| Crystal | Space group | Theory | Conduction-band density-of-states effective mass [m₀] | Effective conduction band density of states (300 K) [per cm³] | Energy offset of the next same-spin conduction band [eV] | Hole effective mass m_h* [m₀] | Density-of-states mass m_d* for holes [m₀] | N_V (300 K) [per cm³] |
|---|---|---|---|---|---|---|---|---|
| Al2VBr8 | #15 | r2SCAN+U+rVV10 | 11 | 9e+20 | 0.00 | 44 | 16 | 1.7e+21 |